According to SCAN+rVV10, InZnAuTi in F4̄3m, cubic has a unit cell volume (16 atoms) of 270.2 Å³.
At the r²SCAN+rVV10 level, GaCrMoTe4 in P3m1 shows a volume of the conventional unit cell (Z = 11) of 1994 Å³ and a volume per atom of 25.89 Å³.
According to DFT-r2SCAN, Hf₃Al₂N₅ in P3m1, trigonal has a volume of the unit cell (10 atoms) of 113.3 Å³ and a volume per atom of 11.33 Å³.
According to MACE-MPA-0 (machine-learned potential), Ru₂Co₂Hf₃Si₅ in Pmm2, orthorhombic has a unit cell volume of 194.4 Å³ and a number of formula units Z of 1.